DFT results

Crystal	Space group	Theory	Result
Al3Co2	No. 12	PET-OMat-S (machine-learned potential)	unit cell volume (10 atoms) 133.5 Å³; volume per atom 13.35 Å³
Ti2Ag	I4/mmm	GGA-PBE	unit cell volume (Z = 2) 104.2 Å³
Cd5MgTe6	No. 8	r²SCAN	unit cell volume (24 atoms) 839.9 Å³
Y2MnFe3Al4C2	Fmmm	r²SCAN+rVV10	unit cell volume (48 atoms) 651.3 Å³; volume per atom 13.57 Å³
CsCl-type thallium monobromide	No. 221	r²SCAN	unit cell volume (2 atoms) 63.78 Å³
YTaSe2Te2	P-6m2	PBE+D3(BJ)	unit cell volume (6 atoms) 157.0 Å³
BaSrCu6O8	Immm	r²SCAN	unit cell volume 450.8 Å³; number of formula units Z 2
OsNi2Re	No. 63	r²SCAN	unit cell volume 198.1 Å³; number of formula units Z 4